Calculations on hexagonal Hf (10-10) deposited on tetragonal Ca4As2O (001) with r²SCAN+rVV10 (remark: this method failed a lab check: work of separation) yield a work of separation (WoS) of 1.50 J m-2.
With r²SCAN+rVV10, we obtain for monoclinic Y2GeO5 (10-1) deposited on olivine-type Ca2GeO4 (101) a work of separation (WoS) of 1.70 J m-2, a minimum distance across the interface d_min of 2.15 angstrom and a dipole-induced potential shift at the interface of 3.30 eV.
Calculations on β-PbF2 (110) deposited on cubic RbBr (110) with r²SCAN+rVV10 yield a work of separation (WoS) of 0.30 J m-2, a minimum distance across the interface d_min of 2.74 angstrom and a dipole-induced potential shift at the interface of -0.07 eV.
Calculations on cubic GaP (110) deposited on rhombohedral Y6WO12 (01-12) with r²SCAN+rVV10 yield a work of separation (WoS) of 1.27 J m-2, a minimum distance across the interface d_min of 1.88 angstrom and a dipole-induced potential shift at the interface of 2.38 eV.
Calculations on fcc Rh (111) deposited on rhombohedral RbDyS2 (0001) with r²SCAN+rVV10 (remark: this method failed a lab check: work of separation) yield a work of separation (WoS) of 0.46 J m-2.
With r²SCAN+rVV10, we obtain for hexagonal Mg (0001) deposited on rhombohedral PdCoO2 (0001), fit 4 a work of separation (WoS) of 4.72 J m-2, a minimum distance across the interface d_min of 1.93 angstrom and a Φ(film) − Φ(substrate) of -4.02 eV.
With r²SCAN+rVV10, we obtain for fcc Au (111) deposited on α-W (111) a work of separation (WoS) of 3.59 J m-2, a minimum distance across the interface d_min of 2.71 angstrom and a Φ(film) − Φ(substrate) of 0.984 eV.
With r²SCAN+rVV10, we obtain for monoclinic Ta2Se3 (10-1) deposited on cubic FeNi3 (110) a work of separation (WoS) of 1.74 J m-2, a minimum distance across the interface d_min of 2.31 angstrom and a Φ(film) − Φ(substrate) of 0.145 eV.
With r²SCAN+rVV10, we obtain for Imm2 Cu2GeTe3(101) on P63/mmc GaS(0001) (remark: this method failed a lab check: work of separation) a work of separation (WoS) of 0.315 J m-2.
With r²SCAN+rVV10, we obtain for orthorhombic Bi2O2S (021) deposited on trigonal CaMg2Sb2 (0001) a work of separation (WoS) of 0.956 J m-2 and a minimum distance across the interface d_min of 1.92 angstrom.
Calculations on hexagonal Zr3Al3C5 (0001) deposited on rock-salt GdSb (100) with r²SCAN+rVV10 yield a work of separation (WoS) of 1.48 J m-2, a minimum distance across the interface d_min of 2.69 angstrom and a Φ(film) − Φ(substrate) of -1.32 eV.
With r²SCAN+rVV10, we obtain for Cu(001) on LaInO3(001) (orthorhombic perovskite structure) (remark: this method failed a lab check: a work of adhesion's change between two substrates) an interfacial cleavage energy of 1.53 J m-2, a work of adhesion W_ad (at most 2γ_metal) of 1.53 J m-2 and a wetting angle of 104 °.